At the PBE+D3(BJ) level, Zr2SSeTe2 (P3m1) shows a unit-cell volume (6 atoms) of 155.7 Å³ and a volume per atom of 25.94 Å³. According to DFT-LDA, LaTiN2 (P4/mmm) has a unit cell volume of 55.14 Å³, a number of formula units Z of 1 and a volume per atom of 13.79 Å³. At the r2SCAN+U+rVV10 level, CoSi2O5 (C2/m) shows a unit-cell volume of 463.7 Å³ and a number of atoms in the cell of 32. According to HSEsol, AuSi2P3 (Cmc21) has a unit cell volume of 447.4 Å³ and a number of atoms in the cell of 24. At the SevenNet-l3i5 (machine-learned potential) level, Ba2HfPbO6 (I4/m) shows a volume of the conventional unit cell of 311.8 Å³, a number of formula units Z of 2 and a volume per atom of 15.59 Å³. According to SevenNet-0 (machine-learned potential), Ca2TiNbO6 (P4/mmm) has a cell volume V (Z = 1) of 126.0 Å³. At the HSE06+D3 level, Hf4SnS9Se (P3m1) shows a unit cell volume (Z = 1) of 347.4 Å³. At the DFT (r2SCAN) level, LiY2AlO (P4/mmm) shows a unit cell volume of 92.95 Å³ and a number of formula units Z of 1. According to DFT (PBEsol), ScNbC2 (P63/mmc) has a cell volume of 91.96 Å³ and a number of atoms in the cell of 8. According to r2SCAN+rVV10, CaIr4Bi12 (Im-3) has a unit-cell volume (34 atoms) of 927.5 Å³. According to PBE+D3(BJ), WMoTe4 (C2/m) has a volume of the conventional unit cell of 580.8 Å³, a number of formula units Z of 4 and a volume per atom of 24.20 Å³. According to DFT (r2SCAN), LaY2GaO6 (Cc) has a unit cell volume of 563.2 Å³ and a number of atoms in the cell of 40. According to r2SCAN+rVV10, KBrCl2 (Pnma) has a volume of the unit cell of 442.7 Å³ and a number of formula units Z of 4. At the DFT (r2SCAN) level, Sr3Zn2P4 (C2/m) shows a volume of the unit cell (Z = 2) of 412.2 Å³. At the DFT (r2SCAN) level, MgIrGe (Pnma) shows a cell volume V of 195.8 Å³ and a number of formula units Z of 4. At the r2SCAN+rVV10 level, (SOCl2)(PO2Cl3) (P1) shows a unit cell volume of 223.4 Å³ and a number of atoms in the cell of 10. According to DFT (r2SCAN), La2MgRu2 (C2/c) has a cell volume V (Z = 4) of 466.0 Å³. At the DFT (r2SCAN) level, Lu2NbRu2Os (P4/mmm) shows a unit cell volume of 104.7 Å³ and a number of formula units Z of 1. According to r2SCAN+rVV10, IrO(NO3)2 (C2/c) has a unit cell volume (40 atoms) of 455.6 Å³ and a volume per atom of 11.39 Å³. At the r2SCAN-L level, ZrB12 (Fm-3m) shows a volume of the conventional unit cell of 403.9 Å³ and a number of formula units Z of 4. According to DFT (PBE), willemite-II Si3N4 has a cell volume V of 273.5 Å³ and a number of atoms in the cell of 28. According to DFT (PBE), PtTe2 (P-3m1) has a unit cell volume of 78.00 Å³, a number of atoms in the cell of 3 and a volume per atom of 26.00 Å³. According to DFT (r2SCAN), Pb2CoTaO6 (Fm-3m) has a unit cell volume of 478.8 Å³, a number of formula units Z of 4 and a volume per atom of 11.97 Å³. According to DFT (r2SCAN), MgZn4S3Se2 (I-4m2) has a unit cell volume (20 atoms) of 427.4 Å³ and a volume per atom of 21.37 Å³. At the DFT-LDA level, stannite Cu2ZnSnS4 shows a unit cell volume (Z = 2) of 300.6 Å³. At the DFT (r2SCAN) level, SiSb2O7 (P63/m) shows a volume of the unit cell (20 atoms) of 290.6 Å³. According to r2SCAN+rVV10, C4H10N2S (P21/c) has a volume of the unit cell of 599.1 Å³ and a number of formula units Z of 4. At the r2SCANh level, delafossite LuAgO2 shows a cell volume (hexagonal axes) of 187.0 Å³, a number of formula units Z of 3 and a volume per atom of 15.58 Å³. At the r2SCANh level, rhombohedral BiFeO3 shows a conventional cell volume (hexagonal axes) of 372.6 Å³ and a number of atoms in the cell of 30. According to DFT (r2SCAN), BaZnTe2O7 (Ama2) has a unit cell volume of 627.4 Å³ and a number of formula units Z of 4. According to DFT (r2SCAN), Fe2MoN3 (P63/mmc) has a unit cell volume of 115.0 Å³ and a number of atoms in the cell of 12. According to DFT (PBEsol), RaAuTeF (P4/nmm) has a unit-cell volume of 197.2 Å³ and a number of formula units Z of 2.